- ordered Mg$_{0.25}$Zn$_{0.75}$O (P$\bar{4}$3m): HISS volume of the conventional unit cell (8 atoms) 93.53 Å³
- Al$_2$Ni$_2$Y (I4/mmm): r²SCAN volume of the conventional unit cell 324.8 Å³, number of formula units Z 4
- GaRhSr$_2$N (P4/mmm): SevenNet-l3i5 (machine-learned potential) volume of the conventional unit cell 114.6 Å³, number of atoms in the cell 5
- rock-salt DyAs: rev-vdW-DF2 volume of the conventional unit cell (Z = 4) 192.6 Å³
- SnSrSe$_3$ (P6$_3$mc): r2SCAN+rVV10 volume of the conventional unit cell (10 atoms) 290.7 Å³
- Ba$_8$Sb$_4$OH$_2$ (I4/mmm): GGA-PBEsol volume of the conventional unit cell (30 atoms) 1004 Å³
- TiAl3N4 (Pm-3m): GGA-PBEsol volume of the conventional unit cell (Z = 1) 69.23 Å³
- Ga$_2$KAsS$_2$ (P$\bar{4}$m2): r2SCAN+rVV10 volume of the conventional unit cell (Z = 1) 137.1 Å³
- rock-salt LaAs: r2SCAN+rVV10 volume of the conventional unit cell (Z = 4) 235.6 Å³
- InAlSe2 (C2/m): GGA-PBEsol volume of the conventional unit cell 452.1 Å³, number of formula units Z 4
- Fe$_4$RuTi$_5$ (P4/mmm): r²SCAN volume of the conventional unit cell 130.7 Å³, number of formula units Z 1
- CaGe (Cmcm): MACE-MPA-0 (machine-learned potential) volume of the conventional unit cell (8 atoms) 199.3 Å³, volume per atom 24.91 Å³
- Pb$_2$Rh (Fm$\bar{3}$m): r²SCAN volume of the conventional unit cell (Z = 4) 290.3 Å³
- Sc4O (Pm-3m): GGA-PBEsol volume of the conventional unit cell (5 atoms) 90.32 Å³
- Rh$_3$La$_2$Si$_5$ (Ibam): r²SCAN volume of the conventional unit cell 700.0 Å³, number of atoms in the cell 40, volume per atom 17.50 Å³
- BiMgRaH (P3m1): SCAN+rVV10 volume of the conventional unit cell (Z = 1) 111.2 Å³, volume per atom 27.79 Å³